DFT results

hexagonal Na3Bi (space group P63/mmc) was studied in MACE-MPA-0 (machine-learned potential), where its conventional cell volume equals 252.6 Å³ and its number of atoms in the cell equals 8.
Ag3Cu (space group P4/mmm, no. 123) was studied in EAM (force field), where its cell volume V equals 62.94 Å³ and its number of atoms in the cell equals 4.
InB2N3 (space group Cmcm, no. 63) was studied in rev-vdW-DF2, where its cell volume equals 248.4 Å³ and its number of formula units Z equals 4.
Within MACE-MPA-0 (machine-learned potential), Pb4Be2S3Se3 (space group C2/m, no. 12) is found to have a volume of the unit cell of 662.3 Å³ and a number of atoms in the cell of 24.
Within DFT (r2SCAN), LiBaMgInSe4 (space group I-4, no. 82) is found to have a volume of the unit cell of 443.4 Å³ and a number of atoms in the cell of 16.
zinc blende AlP (space group F-43m, no. 216) was studied in PET-OMat (a learned potential that was trained on PBE), at its own relaxed structure and not DFT's, where its volume of the unit cell equals 167.1 Å³ and its number of atoms in the cell equals 8.
EuCo4As3 (space group P4/mmm, no. 123) was studied in DFT (PBEsol), where its cell volume V (Z = 1) equals 118.2 Å³.
Within r2SCAN+rVV10, BiSbSe4 (space group Cm, no. 8) is found to have a unit cell volume (24 atoms) of 662.9 Å³.
Within DFT (PBEsol), Cr2C (space group I4/mcm, no. 140) is found to have a unit cell volume (Z = 4) of 104.6 Å³.
Within DFT (r2SCAN), In3PAs2 (space group Imm2, no. 44) is found to have a unit cell volume of 330.5 Å³, a number of formula units Z of 2 and a volume per atom of 27.54 Å³.
LaSi2Al2 (space group I4/mmm, no. 139) was studied in DFT (PBEsol), where its cell volume equals 188.0 Å³ and its number of atoms in the cell equals 10.
Hf3Zr3CoSb2 (space group P-62m) was studied in r2SCAN+rVV10, where its unit cell volume (9 atoms) equals 185.6 Å³ and its volume per atom equals 20.62 Å³.
AgGa4AlS8 (space group P-42m, no. 111) was studied in DFT (r2SCAN), where its volume of the conventional unit cell equals 305.3 Å³ and its number of formula units Z equals 1.
Sn2SiGe (space group Imm2, no. 44) was studied in GFN1-xTB (tight binding), where its unit-cell volume equals 446.3 Å³, its number of atoms in the cell equals 16 and its volume per atom equals 27.89 Å³.
B4SbP3 (space group P-43m) was studied in DFT (PBE), where its unit cell volume equals 105.9 Å³, its number of atoms in the cell equals 8 and its volume per atom equals 13.24 Å³.
Within PBE+D3(BJ), In4Sb2AsP (space group P-42m, no. 111) is found to have a unit-cell volume of 249.5 Å³ and a number of atoms in the cell of 8.